Simulation summary

| Compound | Space group | Theory | Remark | Result |
|---|---|---|---|---|
| trigonal LaPdSbH | P3m1 | r2SCAN meta-GGA | - | volume of the unit cell 78.04 Å³; number of atoms in the cell 4; volume per atom 19.51 Å³ |
| rhombohedral Ni4As3P5 | R3 | DFT (PBEsol) | - | volume of the unit cell (hexagonal axes) 502.9 Å³; number of formula units Z 3; volume per atom 13.97 Å³ |
| tetragonal K2CdSiSe4 | I-4 | rev-vdW-DF2 | - | volume of the unit cell (16 atoms) 479.7 Å³ |
| NaFeI4 | I-4 | r2SCAN meta-GGA | - | volume of the unit cell 549.8 Å³; number of atoms in the cell 12 |
| tetragonal PtCu8 | I4/mmm | DFT (PBEsol) | - | volume of the unit cell (Z = 2) 212.5 Å³ |
| tetragonal Mn5Pt4Au | P4/mmm | PET-OMat-S (machine-learned potential) | not the ground state | volume of the unit cell (10 atoms) 153.0 Å³ |
| tetragonal Ba2Pd4Sn3Bi | P-4m2 | HSE06 hybrid DFT | - | volume of the unit cell 250.8 Å³; number of atoms in the cell 10 |
| monoclinic Cu2Mn3O8 | C2/m | r2SCAN meta-GGA | - | volume of the unit cell (Z = 2) 286.5 Å³; volume per atom 11.02 Å³ |